Calculated properties

Crystal & Space group & System & Method & Net spin moment of the cell [μB] & Largest spin moment on one atom [μB] \\
\hline
Cr3Ta2NbC6 & No. 156 & P_C defect (site 5 of 6), substituted fraction x = 1/24 & HISS & 26.32 & 2.457 \\